Simulation summary

| Formula | Space group | Theory | Remark | Formation enthalpy [eV per atom] |
|---|---|---|---|---|
| TlAuPuSe₃ | Cmcm, no. 63 | r²SCAN+rVV10 | - | -1.0 |
| AuAlS₂ | P6₃/mmc, no. 194 | PBEsol+D3(BJ) | - | -0.8 |
| Mn2Co12P7 | R-3 | r²SCAN | - | -0.4 |
| Sc₅Sn₃ | P6₃/mcm, no. 193 | HSEsol | - | -0.8 |
| YPd₂Ga | Pnma, no. 62 | r²SCAN | - | -0.9 |
| cubic Laves phase YCo₂ | - | r²SCAN | - | -0.1 |
| K₂Ce₂InS₆ | C2/m, no. 12 | r²SCAN+rVV10 | - | -1.7 |
| ZnAl₂Se₄ | I-4, no. 82 | r²SCAN+rVV10 | - | -1.0 |
| PtNi3Cu3Al | R3m | MACE-MPA-0 (machine-learned potential) | - | -0.2 |
| ZrAuSn | Pnma | PBEsol | - | -0.5 |
| TiIrGe | P-6m2, no. 187 | TPSS | - | -0.7 |
| Sc₃AlO₆ | R3, no. 146 | SCAN | doubtful: it includes the strain energy of another functional's geometry | -3.7 |
| CsZnInCl₄ | P2₁/m, no. 11 | r²SCAN+rVV10 | - | -1.6 |
| PtIn | C2/m, no. 12 | r²SCAN | - | -0.6 |
| Mg₃Pd₄Ag | R-3m, no. 166 | r²SCAN | - | -0.6 |
| Zr5In2Ge2 | Cmce | r²SCAN | - | -0.6 |